Computed values

CHGNet 0.3.0 (machine-learned potential) predicts that Cu in Fm-3m has a cell volume V (4 atoms) of 47.32 Å³ and a volume per atom of 11.83 Å³.
PET-OMAD-S (machine-learned potential) predicts that Hf$_2$CSn MAX phase has a cell volume V (Z = 2) of 135.8 Å³.